DFT results

r2SCAN meta-GGA predicts that ErMn₂ (space group P6₃/mmc) has an imaginary dielectric function ε2 (interband only) at 3 eV of 11 and an imaginary dielectric function ε2 (interband only) at 5 eV of 6.1.

r2SCAN meta-GGA gives BaMg₉In₃ (space group C2/m) an imaginary dielectric function ε2 (interband only) at 0.5 eV of 109, an imaginary dielectric function ε2 (interband only) at 0.75 eV of 79, an imaginary dielectric function ε2 (interband only) at 1 eV of 55, an imaginary dielectric function ε2 (interband only) at 1.25 eV of 49, an imaginary dielectric function ε2 (interband only) at 1.5 eV of 38 and an imaginary dielectric function ε2 (interband only) at 2 eV of 20.

r2SCAN meta-GGA gives CaYNi₄Sn₂ (space group P6̄m2) an imaginary dielectric function ε2 (interband only) at 0.5 eV of 30, an imaginary dielectric function ε2 (interband only) at 0.75 eV of 13, an imaginary dielectric function ε2 (interband only) at 1 eV of 11, an imaginary dielectric function ε2 (interband only) at 1.25 eV of 10, an imaginary dielectric function ε2 (interband only) at 1.5 eV of 12 and an imaginary dielectric function ε2 (interband only) at 2 eV of 10.

r2SCAN meta-GGA gives Y₂IrSn₄ (space group Amm2) an imaginary dielectric function ε2 (interband only) at 0.5 eV of 41, an imaginary dielectric function ε2 (interband only) at 0.75 eV of 33, an imaginary dielectric function ε2 (interband only) at 1 eV of 32, an imaginary dielectric function ε2 (interband only) at 1.25 eV of 21, an imaginary dielectric function ε2 (interband only) at 1.5 eV of 17 and an imaginary dielectric function ε2 (interband only) at 2 eV of 20.

r2SCAN meta-GGA gives ScRh₂Zn (space group P4/mmm) an imaginary dielectric function ε2 (interband only) at 0.5 eV of 37, an imaginary dielectric function ε2 (interband only) at 0.75 eV of 29, an imaginary dielectric function ε2 (interband only) at 1 eV of 20, an imaginary dielectric function ε2 (interband only) at 1.25 eV of 16, an imaginary dielectric function ε2 (interband only) at 1.5 eV of 18 and an imaginary dielectric function ε2 (interband only) at 2 eV of 17.

r2SCAN meta-GGA predicts that SrLaAgGe (space group F4̄3m) has an imaginary dielectric function ε2 (interband only) at 3 eV of 7.3 and an imaginary dielectric function ε2 (interband only) at 5 eV of 4.6.

r2SCAN meta-GGA predicts that Ba₃Ga₄Al₂ (space group C2/m) has an imaginary dielectric function ε2 (interband only) at 0.5 eV of 37, an imaginary dielectric function ε2 (interband only) at 0.75 eV of 20, an imaginary dielectric function ε2 (interband only) at 1 eV of 18, an imaginary dielectric function ε2 (interband only) at 1.25 eV of 19, an imaginary dielectric function ε2 (interband only) at 1.5 eV of 16 and an imaginary dielectric function ε2 (interband only) at 2 eV of 16.

r2SCAN meta-GGA gives La₂PtAu₃ (space group Pmm2) an imaginary dielectric function ε2 (interband only) at 0.5 eV of 41, an imaginary dielectric function ε2 (interband only) at 0.75 eV of 30, an imaginary dielectric function ε2 (interband only) at 1 eV of 21, an imaginary dielectric function ε2 (interband only) at 1.25 eV of 18, an imaginary dielectric function ε2 (interband only) at 1.5 eV of 15 and an imaginary dielectric function ε2 (interband only) at 2 eV of 9.1.